Simulation summary

[PBE0] rock-salt RbF (Fm-3m): unit cell volume = 183.8 Å³, number of formula units Z = 4, volume per atom = 22.98 Å³
[r2SCAN+rVV10] tetragonal cesium uranium oxide (Cs2UO4) (I4/mmm, no. 139): unit cell volume (Z = 2) = 283.5 Å³, volume per atom = 20.25 Å³
[rev-vdW-DF2] cubic rubidium silver iridium fluoride (Rb2AgIrF6) (Fm-3m, no. 225): unit cell volume (Z = 4) = 674.6 Å³
[r2SCAN+rVV10] orthorhombic intermetallic SrPd2Bi (Pmmn, no. 59): unit cell volume = 191.5 Å³, number of atoms in the cell = 8
[r²SCAN] trigonal intermetallic Rh3Sn2 (P-3m1, no. 164): unit cell volume (5 atoms) = 89.00 Å³, volume per atom = 17.80 Å³
[PBE] tetragonal strontium magnesium fluoride (SrMgF4) (P4/mmm, no. 123): unit cell volume (Z = 1) = 81.18 Å³, volume per atom = 13.53 Å³
[r2SCAN+rVV10] tetragonal barium platinum fluoride (BaPtF4) (I4/mcm, no. 140): unit cell volume (Z = 4) = 414.5 Å³
[HSE06] orthorhombic K2SiO3 (Cmcm, no. 63): unit cell volume = 402.2 Å³, number of formula units Z = 4
[MACE-MPA-0 (machine-learned potential)] monoclinic indium gallium aluminum oxide (InGa2AlO6) (Cm, no. 8): unit cell volume = 229.8 Å³, number of formula units Z = 2
[PBEsol] orthorhombic Pb4Ge2Se4TeS (Amm2, no. 38): unit cell volume = 650.7 Å³, number of atoms in the cell = 24, volume per atom = 27.11 Å³
[r²SCAN] rhombohedral potassium palladium germanide (K2Pd3Ge) (R-3m, no. 166): unit cell volume (hexagonal axes) = 356.0 Å³, number of formula units Z = 3
[TM] rhombohedral copper aluminum gallium oxide (CuAl4GaO8) (R3m, no. 160): unit cell volume (hexagonal axes, Z = 3) = 398.9 Å³
[r2SCAN+U] triclinic copper magnesium vanadium oxide (Cu3MgV4O14) (P1, no. 1): unit cell volume (Z = 1) = 294.1 Å³
[SevenNet-0 (machine-learned potential)] cubic beryllium copper telluride (BeCu3Te4) (P-43m, no. 215): unit cell volume (Z = 1) = 197.8 Å³, volume per atom = 24.72 Å³
[r²SCAN] cubic lithium magnesium antimonide (LiMgSb) (F-43m, no. 216): unit cell volume = 254.6 Å³, number of atoms in the cell = 12, volume per atom = 21.22 Å³
[PBEsol] tetragonal intermetallic TiMn4Mo5 (P4/mmm, no. 123): unit cell volume (10 atoms) = 134.2 Å³